DFT results

F2 O3 Se1 Ti1 (P2_1/c, monoclinic)
functional: r2SCAN+rVV10
electron density-of-states effective mass: 17 mₑ
effective density of states at the conduction band edge at 300 K: 1.8e+21 cm⁻³
energy difference between the first and second conduction bands: 0.00 eV
hole effective mass: 3.7 mₑ
valence-band density-of-states effective mass: 4.4 mₑ
effective density of states in the valence band at 300 K: 2.3e+20 cm⁻³

LaTaON2 (lanthanum tantalum oxynitride) (Fmmm, orthorhombic), (010) surface, La2N2-terminated, with O beneath, from the bulk band edges
functional: DFT-HSE06
CBM depth below vacuum: 1.33 eV

InSb2Se3 (P-3m1)
functional: r2SCAN+D4
computed HOMO-LUMO energy gap ΔEHL: 0.000 eV

Ca2 Ir1 N2 (I4/mmm, tetragonal)
functional: DFT-r2SCAN
N(EF): 0.39 per eV per atom

amorphous Si61Al33B6 oxide
functional: r2SCAN with HSE06's shift
remark: a learned potential made the glass
computed optical band gap Eg from the Tauc plot: 6.588 eV
refractive index at a wavelength of 633 nm: 1.511

Cs2ThIBr5 (I4mm)
functional: r2SCAN+rVV10
energy above the ground-state hull: 8 meV/atom
E_coh per atom: 3.87 eV atom⁻¹
density ρ: 4.74 g cm⁻³
DFT+SOC formation energy: -2.001 eV atom⁻¹

Ir2 Sc1 Si4 (Pnma, orthorhombic)
functional: DFT-r2SCAN
enthalpy of formation: -0.79 eV atom⁻¹

Al1 Co4 Cu1 Se8 (F-43m, cubic)
functional: DFT-HSE06
computed energy band gap: 1.10 eV